Within PBEsol, BeZnSeTe [P3m1] is found to have a n∞ (orientational average) of 2.716.